First-principles data

Compound & Space group & System & Method & Remark & Result \\
\hline
Bi(0001) on NbB(010) (CrB structure) & - & - & r2SCAN+rVV10 & - & interfacial work of separation 1.76 J/m²; metal–substrate work of adhesion W$_{a}$ (not exceeding 2σ_metal) 0.62 J/m²; wetting angle 0 °; interfacial separation 2.28 Å \\
AgPd$_{2}$Te$_{6}$ & No. 12 & - & r2SCAN+rVV10 & - & free-carrier plasma energy without interband screening 3.42 eV; unscreened plasma energy (minimum over polarisation directions) 1.90 eV; lowest plasmon excitation energy 16.22 eV; negative of the ratio of the real to the imaginary part of the permittivity at 633 nm 0.28; solar absorptance α$_{s}$ (opaque) 41 %; luminous transmittance of a 10 nm thick film 28 % \\
Ta$_{2}$CrTe$_{6}$ & No. 12 & - & rMS-RPBEl & - & electronic density of states near the Fermi level (within about 0.2 eV) 0.584 states/eV per atom; spin polarisation near the Fermi level 7.63 %; maximum atom-resolved spin moment 3.076 Bohr magnetons \\
K$_{4}$Ba$_{2}$GeP$_{4}$ & No. 9 & - & r2SCAN+rVV10 & - & E$_{hull}$ 0.0 meV/atom; cohesive energy E$_{c}$ 3.17 eV per atom; volumetric mass density 3.06 g/cm³ \\
IrGe & No. 62 & T/K = 600 & r²SCAN & - & third-order force as a percentage of the second-order force for classical thermal displacements 27; percent of heat-carrying phonon scattering due to four-phonon processes 10; coherence contribution to lattice thermal conductivity in percent 8 \\
Sc$_{2}$ZrRu$_{2}$ & No. 65 & - & r²SCAN & - & energy width ΔE of the hyperbolic window 0.00 eV; average interband ε₂ between 800 and 2500 nm 19 \\
Ni$_{8}$Ir$_{2}$Zn & No. 12 & 193Ir Mössbauer parameters & r²SCAN & - & isomer shift at Ir nuclei with respect to a metallic Ir absorber 0.83 mm/s \\
Ba$_{2}$Cu(BO$_{3}$)$_{2}$ (001) surface & No. 12 & Ba termination above 2 O & r²SCAN & - & specific surface energy 0.5 J/m² \\
Pt$_{5}$NiSnSi$_{2}$ & No. 119 & - & GGA-PBEsol & - & E$_{form}$ -0.6 eV per atom \\
YMgGa & No. 189 & - & r²SCAN & - & imaginary part of the interband dielectric function at 0.5 eV 23; imaginary part of the interband dielectric function at 0.75 eV 33; imaginary part of the interband dielectric function at 1 eV 44; imaginary part of the interband dielectric function at 1.25 eV 40; imaginary part of the interband dielectric function at 1.5 eV 34; imaginary part of the interband dielectric function at 2 eV 27 \\
Hg2SiS4 & I-42m & (101) surface, 15.1 Å film & HSE & - & VBM depth below vacuum 6.9 eV \\
Zr$_{3}$Co$_{4}$Si$_{4}$ & No. 139 & - & r²SCAN & - & magnetic moment 0.0 Bohr magnetons per atom \\
Cu$_{2}$AuGeSe$_{4}$ & No. 121 & - & r²SCAN & - & Cu 3d contribution to N(E$_{F}$) in states per eV per Cu atom 0.64; Au 5d contribution to N(E$_{F}$) in states per eV per Au atom 0.57; Ge 4s contribution to N(E$_{F}$) in states per eV per Ge atom 0.013; Ge 4p contribution to N(E$_{F}$) in states per eV per Ge atom 0.062; Se 4p contribution to N(E$_{F}$) in states per eV per Se atom 0.71 \\
FrRhH$_{4}$ & No. 15 & - & r2SCAN shifted to the HSE06 gap & - & n$_{a}$(589 nm) 1.92; refractive index at 589 nm for light polarized along b 1.92; n (E ∥ c, λ = 589 nm) 3.11 \\
Ca3Ni3Zn8 & Immm & - & r²SCAN & - & C$_{abs}$/V of a small sphere in water (400–700 nm) 19 μm²/μm³; C$_{abs}$/V of a small sphere in water (700–1350 nm) 4.4 μm²/μm³ \\
Ag$_{2}$CuAl & No. 47 & - & GGA-PBEsol & - & K$_{0}$ 125 GPa \\
Mg$_{5}$CdS$_{6}$ & No. 12 & - & r²SCAN & without LO-TO splitting & maximum zone-center phonon frequency (no LO-TO splitting) 338 cm-1 \\
PdAu$_{15}$ & No. 187 & - & r²SCAN & - & V/N 17 Å3/atom \\
76.5HfO$_{2}$-18.5La$_{2}$O$_{3}$-4.9Ta$_{2}$O$_{5}$ glass (mol%) & - & - & r2SCAN+rVV10 & a learned potential made the glass & site-averaged Hf Born charge 4.91 e; site-averaged La Born charge 4.24 e; site-averaged O Born charge -2.51 e; site-averaged Ta Born charge 5.43 e \\
Dy2Mn3Cu9P7 & P-6 & - & r²SCAN & - & mean Bader atomic volume of dysprosium 15.4 Å3; mean Bader atomic volume of manganese 11.1 Å3; mean Bader atomic volume of copper 11.7 Å3; mean Bader atomic volume of phosphorus 18.1 Å3 \\
Ba$_{3}$CuNb$_{2}$O$_{9}$ & No. 12 & - & r2SCAN+U & - & E$_{hull}$ 0.0 meV/atom; volumetric mass density 6.48 g/cm³ \\
IrPd & P-6m2 & - & HSE & - & K$_{0}$ 285 GPa \\
Rb$_{2}$WCl$_{6}$ & No. 12 & - & HSE & - & highest W on-site moment magnitude within atom-centered spheres 1.22 Bohr magnetons \\
RbScSnI$_{6}$ & No. 149 & - & r2SCAN+rVV10 & - & V/N 45 Å3/atom \\
AlRhO$_{3}$ (01$\bar{1}$2) surface & No. 148 & - & r²SCAN & - & VBM depth below vacuum 5.3 eV \\
K3Au3As2 & R-3m & - & HSE & - & lattice parameter a 6.224 Å; cell parameter along the c axis 20.37 Å; volumetric mass density 6.254 g/cm³; average nearest-neighbor distance 2.866 Å; mean nearest-neighbour (NN) distance of gold for a coordination number of 2 2.504 Å \\
hexagonal GdBr2F & P63/mmc & - & r2SCAN+rVV10 & - & monolayer total magnetic moment 7 μB per formula unit; layer thickness between outermost atomic planes 3.87 Å; strain ε of the layer when freed from the bulk 0.0 %; bulk layer spacing d 6.98 Å; shortest interlayer contact 3.88 Å \\
CaY2P & R-3m & - & DFT-LDA & - & electronic density of states near the Fermi level (within about 0.2 eV) 1.137 states/eV per atom; mean Fermi velocity ⟨v$_{F}$⟩ 2.072 10⁵ m/s \\
Ba2Ru2Ge2N & C2/m & - & r²SCAN & - & V/N 23 Å3/atom \\
47.3Al$_{2}$O$_{3}$-45TiO$_{2}$-7.8La$_{2}$O$_{3}$ glass (mol%) & - & - & r2SCAN+rVV10 & a learned potential made the glass & gravimetric density 3.899 g/cm³; Young's modulus of elasticity 133.335 GPa; average cation coordination number 5.237; average bond length d$_{avg}$ 1.958 Å; energy of formation -3.317 eV per atom \\
Sr$_{5}$Ga$_{4}$ & No. 12 & - & r²SCAN & - & C$_{abs}$/V of a small sphere in water (400–700 nm) 25 μm²/μm³; C$_{abs}$/V of a small sphere in water (700–1350 nm) 7.4 μm²/μm³ \\
CaNiNpO$_{6}$ & No. 15 & - & r2SCAN+U & - & mean Bader effective charge Q$_{B}$ of Ca 1.67 e; mean Bader effective charge Q$_{B}$ of Ni 1.46 e; mean Bader effective charge Q$_{B}$ of Np 2.93 e; mean Bader effective charge Q$_{B}$ of O -1.01 e \\